DFT results

Task: estimate the DFT (PBEsol) result for Hf3Sc2In3 in Immm.
Answer: conventional cell volume (Z = 2) 341.3 Å³ and volume per atom 21.33 Å³

Task: estimate the r²SCAN+rVV10 result for GeSb2Se2Te2 in R3m.
Answer: conventional cell volume (hexagonal axes) 598.6 Å³ and number of formula units Z 3

Task: estimate the r2SCAN meta-GGA result for Ca4Tc5O20 in I41/a.
Answer: conventional cell volume 1784 Å³, number of formula units Z 4 and volume per atom 15.38 Å³

Q: What does DFT (PBEsol) give for Sr2Cd3O5 in Cmmm?
A: The conventional cell volume (20 atoms) is 313.2 Å³.

Task: estimate the HSE06 hybrid DFT result for CsMgI3 in P63/mmc.
Answer: conventional cell volume (10 atoms) 427.3 Å³ and volume per atom 42.73 Å³

Task: estimate the r2SCAN meta-GGA result for Ti3TaN in Pm-3m.
Answer: conventional cell volume 72.13 Å³ and number of atoms in the cell 5

Q: What does r2SCAN meta-GGA give for NaAgLiSb in P63mc?
A: The conventional cell volume is 176.0 Å³, the number of atoms in the cell is 8 and the volume per atom is 22.00 Å³.

Task: estimate the PET-MAD-S 1.6+D3(BJ) (machine-learned potential) result for InAlN2 in Pna21.
Answer: conventional cell volume 201.5 Å³ and number of formula units Z 4

Task: estimate the DFT (PBEsol) result for AlGaNAs in R3m.
Answer: conventional cell volume (hexagonal axes) 214.7 Å³ and number of formula units Z 3

Q: What does WC give for NaAgClBr in R3m?
A: The conventional cell volume (hexagonal axes) is 274.6 Å³ and the number of atoms in the cell is 12.

Q: What does BEEF-vdW give for Y2GeS in I-42d?
A: The conventional cell volume is 514.2 Å³ and the number of atoms in the cell is 16.

Task: estimate the r2SCAN meta-GGA result for NbW9 in Cmmm.
Answer: conventional cell volume (Z = 2) 321.6 Å³

Q: What does DFT (PBEsol) give for Na4NiPdCr2F14 in C2/m?
A: The conventional cell volume (Z = 2) is 559.6 Å³ and the volume per atom is 12.72 Å³.

Q: What does r2SCAN meta-GGA give for PuSn3 in Pm-3m (remark: not the ground state)?
A: The conventional cell volume is 102.5 Å³, the number of atoms in the cell is 4 and the volume per atom is 25.63 Å³.

Q: What does DFT (PBE) give for Li2AgF3 in P63/mcm?
A: The conventional cell volume is 134.9 Å³ and the number of atoms in the cell is 12.

Q: What does PET-OMat-S (machine-learned potential) give for BaMgAuGa2 in Imm2?
A: The conventional cell volume is 244.1 Å³, the number of formula units Z is 2 and the volume per atom is 24.41 Å³.

Task: estimate the DFT (PBEsol) result for TiRuSi in P-62m.
Answer: conventional cell volume (Z = 3) 125.7 Å³

Task: estimate the r²SCAN+rVV10 result for RbAg2TaBr8 in P-1.
Answer: conventional cell volume 383.2 Å³ and number of formula units Z 1

Task: estimate the PET-OMAD-S (machine-learned potential) result for Pb3SSe2 in C2/c.
Answer: conventional cell volume (Z = 4) 660.5 Å³

Q: What does DFT (PBE) give for lithium niobate-type zinc metagermanate?
A: The conventional cell volume (hexagonal axes) is 297.7 Å³ and the number of atoms in the cell is 30.

Q: What does SevenNet-0 (machine-learned potential) give for Mo2NiPt in Pmm2?
A: The conventional cell volume is 58.00 Å³, the number of formula units Z is 1 and the volume per atom is 14.50 Å³.

Q: What does r2SCAN meta-GGA give for CdTe2 in Pa-3?
A: The conventional cell volume is 377.0 Å³, the number of atoms in the cell is 12 and the volume per atom is 31.42 Å³.

Task: estimate the r²SCAN+rVV10 result for CdSn7O8 in Pmm2.
Answer: conventional cell volume (Z = 1) 268.4 Å³

Task: estimate the r2SCAN meta-GGA result for PuAsN in Cmcm.
Answer: conventional cell volume 215.6 Å³, number of formula units Z 4 and volume per atom 17.97 Å³

Q: What does DFT (PBEsol) give for ScTi2Al3 in Cmmm?
A: The conventional cell volume (12 atoms) is 201.4 Å³ and the volume per atom is 16.78 Å³.

Q: What does BEEF-vdW give for Th3Si2 in P4/mbm?
A: The conventional cell volume (Z = 2) is 256.9 Å³.

Q: What does r²SCAN+rVV10 give for Sn2O4Se in P21/c?
A: The conventional cell volume is 950.6 Å³ and the number of formula units Z is 10.

Q: What does DFT (PBEsol) give for La8P4Se2S in C2/m?
A: The conventional cell volume (Z = 2) is 839.7 Å³.

Q: What does r2SCAN meta-GGA give for CaRuO3 in I4/mcm?
A: The conventional cell volume is 228.6 Å³, the number of atoms in the cell is 20 and the volume per atom is 11.43 Å³.

Task: estimate the HSE06 hybrid DFT result for Ba16HfZr3Ti12O48 in I4mm.
Answer: conventional cell volume 2117 Å³ and number of formula units Z 2

Q: What does r2SCAN meta-GGA give for Li2Cd2In in R-3m?
A: The conventional cell volume (hexagonal axes) is 294.1 Å³ and the number of atoms in the cell is 15.

Task: estimate the PBE+D3(BJ) result for Bi2Sb2Se3Te3 in Pm.
Answer: conventional cell volume (10 atoms) 301.1 Å³